DFT results

orthorhombic Au5 In1 Pd2 in Pbam, orthorhombic
functional: DFT-r2SCAN
average volume of palladium atoms by Bader partitioning: 16.0 Å3
average volume of gold atoms by Bader partitioning: 18.1 Å3
average volume of indium atoms by Bader partitioning: 14.6 Å3

β-trisilicon tetranitride, O-Mg pair (O_i–Mg_Si)
functional: PBE0
remark: Mg_Si–O_i can rearrange into a lower defect
(-/2-) charge transition level above the VBM: 2.16 eV

orthorhombic Ni1 Sc1 Zr1 in Pnma, orthorhombic
functional: DFT-r2SCAN
resistivity–mean free path product along the worst axis: 29.7 ×10⁻¹⁶ Ω m²

monoclinic Eu1 K1 S4 Si1 in P21, monoclinic
functional: DFT-r2SCAN
elastic modulus c46: -0.4 GPa

orthorhombic Bi1 Cu1 Pt1 S3 in P212121, orthorhombic
functional: DFT-r2SCAN
remark: signs depend on the cell's orientation
Pockels coefficient r63: 3.76 pm/V
Pockels coefficient r52: 2.61 pm/V
Pockels coefficient r41: 1.69 pm/V

Sb8Se3S9 in P-1, interstitial Se, in the growth that favours it most
functional: r2SCAN+rVV10 with HSE06 band edges
remark: further charges may be stable
defect formation energy at the valence band maximum (q = +4): -0.84 eV
defect formation energy at the valence band maximum (q = +3): -0.35 eV
defect formation energy at the valence band maximum (q = +2): -0.04 eV
defect formation energy at the valence band maximum (q = +1): 0.74 eV
defect formation energy at the valence band maximum (q = -1): 2.93 eV

tetragonal Ir1 O6 Sb1 Ti1 in P42nm, tetragonal
functional: DFT-r2SCAN
shear elastic modulus: 86 GPa
Young's modulus: 231 GPa

monoclinic BaTi2O5 (BT2) in C2, monoclinic
functional: DFT-r2SCAN
average vibrational frequency of the barium atoms: 104 cm^-1
average vibrational frequency of the titanium atoms: 320 cm^-1
average vibrational frequency of the oxygen atoms: 417 cm^-1

tetragonal Mn1 Ru2 V5 in I4/mmm, tetragonal
functional: DFT-r2SCAN
avg. spin mag. moment per Mn (own + induced): 1.14 μB

orthorhombic Br4 Pb1 Rb2 in Pbam, orthorhombic
functional: r2SCAN shifted to the HSE06 gap+SOC
index of refraction along a at a wavelength of 589 nm: 1.91
refractive index along the b axis at 589 nm: 1.96
refractive index for 589 nm light polarised parallel to the c-axis: 1.97

cubic Bi4 Hf3 Pd4 in P-43m, cubic
functional: DFT-r2SCAN
shear elastic modulus: 37 GPa
Young's modulus: 99 GPa

orthorhombic Ba1 Lu2 S4 in Pnma, orthorhombic
functional: DFT-r2SCAN
average vibrational frequency of the barium atoms: 94 cm^-1
average vibrational frequency of the lutetium atoms: 103 cm^-1
average vibrational frequency of the sulfur atoms: 229 cm^-1

Tl2UCl6 in C2/m
functional: r2SCAN+U shifted to the HSE06 gap
RI at 589 nm (32° from the c axis): 1.87
refractive index along the b axis at 589 nm: 1.89
refractive index for 589 nm light polarised at an angle of 37° to the a-axis: 1.92

monoclinic KInP2O7 (potassium indium pyrophosphate) in P21/c, monoclinic
functional: DFT-r2SCAN
root-mean-square displacement of K along one axis at 0 K: 0.067 Å
root-mean-square displacement of In along one axis at 0 K: 0.034 Å
root-mean-square displacement of P along one axis at 0 K: 0.042 Å
root-mean-square displacement of O along one axis at 0 K: 0.063 Å

orthorhombic Mg3(BO3)2 (trimagnesium diborate) in Pnnm, orthorhombic
functional: DFT-r2SCAN
crystallographic density D_x: 3.10 g/cc
decomposition energy ΔE_d (compound minus competing phases): -11 meV/atom
crystal binding energy relative to isolated atoms: 6.03 eV/atom
expt.: density 3.1 g/cm³ (kotoite)

V2GaC(0001)/YPO4(110) interface
functional: r2SCAN+rVV10
remark: this method failed a lab check: work of separation
work of separation: 1.66 J/m²

Ba3Mn2HfO9 in P63/mmc
functional: r2SCAN+U shifted to the HSE06 gap
refractive index extrapolated to infinite wavelength: 2.20
optical dielectric constant: 4.83
refractive index at 589 nm: 2.28
static electronic birefringence: 0.068
birefringence (λ = 589 nm): 0.084
V-number: 20

monoclinic C7H6CdN4S2 in P21/c, monoclinic
functional: r2SCAN+rVV10
formation energy: 0.0 eV/atom

orthorhombic S2 Te1 Y4 in Cmcm, orthorhombic
functional: DFT-r2SCAN
computed band-gap energy: 0.0 eV

monoclinic B1 Ni2 Zn1 in C2/m, monoclinic
functional: DFT-r2SCAN
elastic modulus c44: 81.7 GPa
elastic modulus c55: 73.6 GPa
elastic modulus c66: 123 GPa
elastic modulus c15: 14.2 GPa
elastic modulus c25: 7.6 GPa
elastic modulus c35: -7.4 GPa

rhombohedral Ca1 Li2 Na2 P2 in R-3m, rhombohedral
functional: WC
lowest zone-center optical phonon frequency (negative if imaginary): 129.3 cm^-1

4H-AlN in P63mc
functional: GW (G0W0 from r2SCAN)
computed E_g^dir: 6.32 eV
Z_VBM: 0.80
Z_CBM: 0.84
expt.: AlN (4H, P63mc): band gap 5.9 eV (film, 298 K, approximate value, epitaxial layer on 4H-SiC, reflectance spectra)

tetragonal Ag1 Al2 Ti1 in P4/mmm, tetragonal
functional: DFT-r2SCAN
mean Bader effective charge Q_B of Ti: 0.78 e
mean Bader effective charge Q_B of Ag: -0.85 e
mean Bader effective charge Q_B of Al: 0.03 e

monoclinic Ir1 Pd1 Sr4 in C2/c, monoclinic
functional: DFT-r2SCAN
mean Bader effective charge Q_B of Sr: 1.09 e
mean Bader effective charge Q_B of Ir: -2.15 e
mean Bader effective charge Q_B of Pd: -2.20 e

elpasolite Rb2KHoF6 in Fm-3m, cubic
functional: DFT-r2SCAN
remark: 4f levels left out
energy above the convex hull: 29 meV/atom
crystallographic density D_x: 4.05 g/cc

rhombohedral Mg1 Ru4 Ti3 in R-3m, rhombohedral
functional: DFT-HSE06
DOS within ~0.2 eV of E_F: 0.458 states/eV per atom

monoclinic Ag1 Cr5 S8(001) surface in P21/m, monoclinic, top layer Ag, then 2 S, from the bulk band edges
functional: DFT-HSE06
surface EA: 3.7 eV

Hf2Zn3Ga in Pmm2
functional: DFT-r2SCAN
wavelength at the reflectance minimum: 420 nm
reflectance at the local minimum of the reflection spectrum: 40 %

tetragonal La2 Mn3 P4 Rh1 in P-4m2, tetragonal
functional: DFT-r2SCAN
magnetization: 0.24 T
DOS spin polarization at E_F: 29 %

monoclinic Ir1 La7 Pt4 in Cm, monoclinic
functional: DFT-r2SCAN
electron occupation of the 5d subshell per platinum atom: 8.9
occupied Pt 5d band centre relative to E_F: -3.62 eV

monoclinic Br7 S1 Ta3 in Cm, monoclinic, +3% uniaxial strain along [010]
functional: HSE06+D3(BJ)
computed minimum direct band gap: 1.580 eV
median photon energy of the optical transitions: 6.430 eV

ZrCo3B in Pm-3m
functional: DFT-r2SCAN
density of electronic states at ε_F: 0.28 per eV per atom